Simulation summary

compound	symmetry	case	functional	remark	E_form [eV]
orthorhombic Mo3ReS6Te2	No. 25	neutral S vacancy (VS) (site 3 of 3), 24-atom cell, from the pure elements	GAM	doubtful: it includes the strain energy of another functional's geometry	2.22
triclinic Ge4SeSn4Te7	No. 1	neutral Sn antisite on the Te site (SnTe) (site 6 of 7), 32-atom cell, from the pure elements	PET-MAD-S 1.6 (machine-learned potential)	-	1.34
Nb5Au2	I4/mmm	neutral Nb-on-Au antisite, 35-atom cell, Au-rich	HSE	doubtful: it includes the strain energy of another functional's geometry	0.92
ordered Sb2S0.5Te2.5	-	neutral S antisite on the Sb site (SSb) (site 3 of 4) in a sheet, 20-atom cell, from the pure elements	PET-OMat-S (machine-learned potential)	-	1.09
CrPdAu2	P4/mmm	neutral Pd-on-Cr antisite, 32-atom cell, from the pure elements	GGA-PBEsol	-	-0.35
trigonal GeIO6Rb	No. 149	neutral Ge interstitial (Ge_{i}), 27-atom cell, from the pure elements	r²SCAN+SOC	-	0.71
La3In4Ge	I4/mcm	neutral In vacancy, 32-atom cell, from the pure elements	optPBE-vdW	doubtful: it includes the strain energy of another functional's geometry	1.26
orthorhombic CuNa2O2	No. 71	neutral O vacancy (VO), O-rich	r²SCAN	-	3.27
trigonal Ba3BiO9Sn2	No. 164	neutral Sn vacancy (VSn), 30-atom cell, from the pure elements	HSE	doubtful: it includes the strain energy of another functional's geometry	10.06
rhombohedral C3Nb2Zr2	No. 166	neutral Nb antisite on the Zr site (NbZr), 28-atom cell, from the pure elements	HSE	doubtful: it includes the strain energy of another functional's geometry	0.39
hexagonal ordered InSe0.5S0.5	No. 186	neutral In vacancy (VIn) (site 2 of 4), 48-atom cell, from the pure elements	r²SCAN	doubtful: it includes the strain energy of another functional's geometry	3.18
tetragonal Ag3Se4Si	No. 121	neutral Ag vacancy (VAg), Ag-rich	r²SCAN+rVV10	-	0.79
V2NbMoTe8	Pmm2	neutral V vacancy (site 2 of 2), 24-atom cell, from the pure elements	MACE-MPA-0 (machine-learned potential)	doubtful: it includes the strain energy of another functional's geometry	1.80
rhombohedral CaO2V	No. 166	neutral vanadium vacancy (Vac_{V}), V-rich	r²SCAN+U	-	1.77
rhombohedral CaNiO2	No. 166	neutral Ni vacancy (VNi), Ni-rich	r²SCAN+U	-	4.60
TiIrSi	P31m	neutral Ti-on-Ir antisite, 27-atom cell, from the pure elements	HSE	doubtful: it includes the strain energy of another functional's geometry	1.24